Calculated properties

Ca2SiO4 in C2/c by GGA-PBEsol → static dielectric constant κ 9
monoclinic NaSbS2 in C2/c by HSE06+SOC → undoped Seebeck coefficient along the best-conducting direction at 900 K -120 uV/K, Seebeck coefficient α without doping (second most conductive axis, T = 900 K) -211 uV/K, intrinsic S at T = 900 K along the principal axis with the smallest σ 771 uV/K
KLiO in Pnma by r²SCAN → E_above_hull 11 meV/atom, cohesive energy 3.32 eV atom⁻¹, ρ 2.30 g/cm^3
C32H22F10N2O6 in P-1, H-site vacancy, Wyckoff position 2i (0.26, 0.74, 0.36), chemical potentials set by the decomposition products by r²SCAN+rVV10 with HSE06 band edges (remark: further charges may be stable) → formation energy for E_F in the middle of the band gap 1.01 eV
ScAlCO in R-3m by r²SCAN → electronic dielectric constant 7.82, ionic contribution to the dielectric constant 14.0, refractive index (RI) 2.80, optical anisotropy Δn 0.296, normal-incidence reflectivity from ε_∞ 0.224, electronic polarizability 7.70 Å³ per formula unit
Ca5YZn6 in Cmmm by r²SCAN → unscreened Drude plasma energy 4.68 eV, smallest principal Drude plasma energy ħω_p 4.35 eV, lowest plasmon frequency 11.76 eV, localized surface plasmon resonance quality factor −ε_1/ε_2 at 633 nm 0.28, absorptance averaged over the solar spectrum in the opaque limit 34 %, visible light transmittance of a 10 nm film 37 %
Sc5Co6Al in Cmmm by r²SCAN → average partial charge on scandium by Bader partitioning 1.42 e, average partial charge on cobalt by Bader partitioning -1.38 e, average partial charge on aluminum by Bader partitioning 1.19 e
L21 Cu2MnAl(100), terminated by half a plane of Cu, with MnAl beneath by r²SCAN → perpendicular relaxation of the outermost copper atoms away from the slab's central plane -0.20 Å
La2N2Te in C2/c by r²SCAN → electron effective mass for density of states calculations 0.51 mₑ, effective density of states at the conduction band edge at 300 K 9e+18 cm⁻³, energy separation between the two lowest conduction bands 0.76 eV, m_h 0.74 mₑ, hole DOS mass m_dh 3.0 mₑ, valence band effective density of states N_v at 300 K 1.3e+20 cm⁻³
U2Ru2Sn in P4/mbm by r²SCAN → PDOS(E_F) of uranium 6d orbitals per eV per atom of U 0.29, PDOS(E_F) of uranium 5f orbitals per eV per atom of U 1.62, PDOS(E_F) of ruthenium 4d orbitals per eV per atom of Ru 0.28, PDOS(E_F) of tin 5s orbitals per eV per atom of Sn 0.033, PDOS(E_F) of tin 5p orbitals per eV per atom of Sn 0.19
LaP2 in P21/c by r²SCAN → E_above_hull 11 meV/atom, cohesive energy 4.83 eV atom⁻¹, ρ 4.83 g/cm^3; vs expt.: LaP2 (high-temperature LaAs2 type, Cc): density 4.86 g/cm³ (single crystal)
Ba2RhAu in Amm2 by r²SCAN → Fermi-level DOS including spin-orbit effects 0.21 per eV per atom